compound & space group & system & functional & remark & result \\
\hline
CaZr(SO4)3 & R3c & Ca vacancy & r2SCAN with HSE06 band edges & - & (-/2-) thermodynamic transition level above the valence band edge 2.81 eV; (-/2-) thermodynamic transition level below the conduction band edge 3.09 eV \\
HgCd$_{2}$Se$_{3}$ & Cc, no. 9 & substitutional In on the Cd site (In$_{\mathrm{Cd}}$), at (0.5, 0.08, 0.5), Wyckoff 4a & DD-RSH-CAM & - & (+/0) thermodynamic transition level above the valence band edge 1.27 eV; (+/0) thermodynamic transition level below the conduction band edge 0.00 eV \\
Cd2ZnSe3 & Imm2 & N on Se's site, site 2b at 0 0.5 0.72 & r2SCAN+rVV10 with HSE06 band edges & further charges may be stable & (0/-) thermodynamic transition level above the valence band edge 0.11 eV; (0/-) thermodynamic transition level below the conduction band edge 1.59 eV \\
BaMo3O10 & P21/c & Mo vacancy & HSE06 & - & (2-/3-) thermodynamic transition level above the valence band edge 3.63 eV; (2-/3-) thermodynamic transition level below the conduction band edge 0.13 eV \\
orthorhombic Bi$_{2}$Se$_{3}$ & Pnma, no. 62 & substitutional Br on the Se site (Br$_{\mathrm{Se}}$), Wyckoff site 4c, atomic coordinates 0.22, 0.25, 0.3 & HSE06 & further charges may be stable & (+/0) thermodynamic transition level above the valence band edge 1.53 eV; (+/0) thermodynamic transition level below the conduction band edge 0.00 eV \\
Zn$_{2}$Si$_{2}$AsP$_{3}$ & C2, no. 5 & substitutional Al on the Si site (Al$_{\mathrm{Si}}$) & r2SCAN with HSE06 band edges & - & (0/-) thermodynamic transition level above the valence band edge 0.04 eV; (0/-) thermodynamic transition level below the conduction band edge 1.86 eV \\
La$_{5}$O$_{2}$NS$_{4}$ & C2/m, no. 12 & S vacancy (V$_{\mathrm{S}}$), Wyckoff position 4i (0.34, 0, 0.76) & DD-RSH-CAM & further charges may be stable & (2+/+) thermodynamic transition level above the valence band edge 1.69 eV; (2+/+) thermodynamic transition level below the conduction band edge 0.97 eV \\
ThNF & R$\bar{3}$m, no. 166 & interstitial N (N$_{\mathrm{i}}$) & HSE06 & - & (+/0) thermodynamic transition level above the valence band edge 0.90 eV; (+/0) thermodynamic transition level below the conduction band edge 2.38 eV; (0/-) thermodynamic transition level above the valence band edge 1.04 eV; (0/-) thermodynamic transition level below the conduction band edge 2.25 eV \\
AgCuCdSiSe$_{4}$ & I$\bar{4}$, no. 82 & Si vacancy (V$_{\mathrm{Si}}$) & HSE06 & - & (2+/+) thermodynamic transition level above the valence band edge 0.48 eV; (2+/+) thermodynamic transition level below the conduction band edge 0.89 eV \\
Ba$_{2}$Nb$_{2}$O$_{7}$ & Cmc2$_{1}$, no. 36 & interstitial O (O$_{\mathrm{i}}$) & r2SCAN with HSE06 band edges & further charges may be stable & (3+/+) thermodynamic transition level above the valence band edge 1.33 eV; (3+/+) thermodynamic transition level below the conduction band edge 2.92 eV; (+/0) thermodynamic transition level above the valence band edge 1.54 eV; (+/0) thermodynamic transition level below the conduction band edge 2.71 eV; (0/2-) thermodynamic transition level above the valence band edge 2.04 eV; (0/2-) thermodynamic transition level below the conduction band edge 2.21 eV \\
Si$_{0.4}$N$_{0.4}$O$_{0.2}$ glass & - & N on the O site (N$_{\mathrm{O}}$), site-averaged & HSE06 & this method failed its lab check in oxides; a learned potential made the glass & (+/0) thermodynamic transition level above the valence band edge 0.61 eV; (+/0) thermodynamic transition level below the conduction band edge 4.08 eV; (0/-) thermodynamic transition level above the valence band edge 1.43 eV; (0/-) thermodynamic transition level below the conduction band edge 3.25 eV \\
ZnSb$_{2}$O$_{4}$ & P4$_{2}$/mbc, no. 135 & Zn on the Sb site (Zn$_{\mathrm{Sb}}$) & HSE06 & further charges may be stable & (+/-) thermodynamic transition level above the valence band edge 0.84 eV; (+/-) thermodynamic transition level below the conduction band edge 2.79 eV \\
BeS & R3m, no. 160 & Be vacancy (V$_{\mathrm{Be}}$), at (0, 0, 0.68), Wyckoff 3a & HSE06 & further charges may be stable & (-/2-) thermodynamic transition level above the valence band edge 1.41 eV; (-/2-) thermodynamic transition level below the conduction band edge 2.69 eV \\
Sn$_{2}$O(SO$_{4}$) & P$\bar{4}$2$_{1}$c, no. 114 & substitutional N on the O site (N$_{\mathrm{O}}$), Wyckoff position 8e at (0.17, 0.19, 0.65) & HSE06 & - & (+/-) thermodynamic transition level above the valence band edge 1.16 eV; (+/-) thermodynamic transition level below the conduction band edge 3.43 eV \\
Ag$_{2}$P$_{3}$ & C2/m, no. 12 & substitutional S on the P site (S$_{\mathrm{P}}$), 8j site at (0.17, 0.38, 0.68) & HSE06 & further charges may be stable & (+/-) thermodynamic transition level above the valence band edge 0.92 eV; (+/-) thermodynamic transition level below the conduction band edge 0.10 eV \\
WMoSe$_{2}$S$_{2}$ & P$\bar{6}$m2, no. 187 & substitutional Nb on the W site (Nb$_{\mathrm{W}}$) & DD-RSH-CAM & - & (0/-) thermodynamic transition level above the valence band edge 0.09 eV; (0/-) thermodynamic transition level below the conduction band edge 1.22 eV \\